Simulation summary

DFT (PBEsol) run on Zr2Ba2N3F3 (space group P-4m2) finished: unit-cell volume (10 atoms) = 156.1 Å³, volume per atom = 15.61 Å³
HSE06 hybrid DFT run on Hf5Se4 (space group I4/m) finished: cell volume V = 381.6 Å³, number of atoms in the cell = 18